{"formula": "Au₂Pd₆BP", "sg": "R3̄, no. 148", "xc": "DFT-r2SCAN", "interband contribution to ε2 at 0.5 eV": 48, "interband contribution to ε2 at 0.75 eV": 36, "interband contribution to ε2 at 1 eV": 32, "interband contribution to ε2 at 1.25 eV": 31, "interband contribution to ε2 at 1.5 eV": 26, "interband contribution to ε2 at 2 eV": 21}
{"formula": "F4̄3m GaN(110)/Fm3̄m K₂O(110) interface", "xc": "r2SCAN+rVV10", "work of separation per unit area [J m⁻²]": 1.64, "shortest nearest-neighbor distance across the interface [angstrom]": 1.89, "interface dipole potential step ΔV [eV]": 4.22}
{"formula": "MgAgSn", "sg": "F-43m", "xc": "DFT-r2SCAN", "remark": "metallic, and in good metals electrons carry most of the heat", "electronic thermal conductivity from the Wiedemann–Franz law at 300 K [W/mK]": 95, "B/G ratio": 2.58, "longitudinal sound velocity [km/s]": 4.00, "transverse sound velocity [km/s]": 2.02, "average sound velocity [km/s]": 2.26, "θ_Debye [K]": 238, "minimum phonon thermal conductivity [W/mK]": 0.56}
{"formula": "Sc₂Ni₂O₇", "sg": "Fd3̄m, no. 227", "case": "Zr dopant on a Sc site (Zr_{Sc}), in equilibrium with the competing phases the host would decompose into", "xc": "r2SCAN with HSE06 band edges", "remark": "further charges may be stable", "formation energy (charge +1, Fermi level at VBM) [eV]": -1.33, "formation energy (charge 0, Fermi level at VBM) [eV]": 0.64}
{"formula": "Zn₂Cd₃Te₅", "sg": "R3m, no. 160", "case": "+3% axial strain in the [112̄0] direction", "xc": "Stillinger-Weber (force field)", "atomic volume [Å³/atom]": 32}
{"formula": "Sc4GeSiN", "sg": "Cmcm", "xc": "DFT-r2SCAN", "magnetic moment [Bohr magnetons per atom]": 0.1}
{"formula": "NbAgSrO₄", "sg": "Pmc2₁, no. 26", "xc": "DFT-r2SCAN", "volumetric mass density [g/cm3]": 5.42, "E_hull (compound itself excluded from the hull) [meV per atom]": 49, "cohesive energy (E_coh) [eV atom⁻¹]": 5.71}
{"formula": "BaGeF₆", "sg": "R3̄m, no. 166", "case": "keeping the BaSiF₆ lattice", "xc": "HSE06+BSE", "binding energy Eb of the lowest-energy direct exciton [eV]": 2.217, "excitation energy of the lowest-lying bright excitonic state [eV]": 7.362, "refractive index at 589 nm including excitonic effects": 1.581}
{"formula": "YC", "sg": "Pnma, no. 62", "xc": "r2SCAN+rVV10", "formation enthalpy [eV atom⁻¹]": -0.4}
{"formula": "K₂Se₅", "sg": "C2/m, no. 12", "case": "under 4 GPa pressure", "xc": "DFT-HSE06", "atomic volume [Å³/atom]": 26}
{"formula": "AgTm₆Te₂", "sg": "P6̄2m, no. 189", "xc": "DFT-r2SCAN", "bulk modulus [GPa]": 66}
{"formula": "GaMo₂C MAX phase", "case": "+1% axial strain in the [11̄00] direction", "xc": "OFR2", "N(E) within ~0.2 eV of EF [states/eV per atom]": 0.576}
{"formula": "Fd-3m LiGa(110) on Pnma CaTiO3(100)", "xc": "r2SCAN+rVV10", "remark": "this method failed a lab check: work of separation", "work of separation per unit area [J m⁻²]": 1.06}
{"formula": "GaAu₅Mg₄", "sg": "P4/mmm, no. 123", "xc": "DFT-r2SCAN", "atomic volume [Å³/atom]": 17}
{"formula": "Sc(Se2O6)(SeO3)", "sg": "Cc", "xc": "DFT-r2SCAN", "formation enthalpy [eV atom⁻¹]": -1.2}
{"formula": "TiZr₃La₄Si₄", "sg": "I4̄2m, no. 121", "xc": "TPSS", "remark": "doubtful: it includes the strain energy of another functional's geometry", "formation enthalpy [eV atom⁻¹]": -0.6}
{"formula": "Al₂Mg₃S₆", "sg": "R3, no. 146", "xc": "r2SCAN+rVV10", "volumetric mass density [g/cm3]": 2.12, "E_hull (compound itself excluded from the hull) [meV per atom]": 73, "cohesive energy (E_coh) [eV atom⁻¹]": 4.30}
{"formula": "AsCl₅", "sg": "P2₁/c, no. 14", "xc": "r2SCAN+D3(BJ)", "atomic volume [Å³/atom]": 27}
{"formula": "BiScCd", "sg": "P4/nmm, no. 129", "xc": "DFT (LDA)", "calculated electronic band gap [eV]": 0.0}
{"formula": "NpNaK₂O₄", "sg": "P2/m, no. 10", "xc": "DFT-r2SCAN", "shortest Np–O bond length [angstrom]": 1.98, "shortest Na–O bond length [angstrom]": 2.39, "shortest K–O bond length [angstrom]": 2.64}
{"formula": "Mo₂CaO₄", "sg": "I4₁/amd, no. 141", "xc": "r2SCAN+U", "formation enthalpy [eV atom⁻¹]": -2.4}
{"formula": "SnZn₂SiAs₄", "sg": "I4̄, no. 82", "case": "at T = 600 K", "xc": "DFT-r2SCAN", "a-axis phonon thermal conductivity κph [W/mK]": 6.9, "lattice thermal conductivity along the b axis [W/mK]": 6.9, "lattice part of the thermal conductivity along c [W/mK]": 6.7}
{"formula": "CaRa₂Te₃", "sg": "P3̄m1, no. 164", "xc": "DFT-HSE06", "calculated Eg^dir [eV]": 2.86, "calculated band gap with SOC [eV]": 2.05, "calculated minimum direct band gap with spin-orbit coupling [eV]": 2.56}
{"formula": "Co₂B", "sg": "C2/m, no. 12", "xc": "DFT-PBEsol", "formation enthalpy [eV atom⁻¹]": -0.3}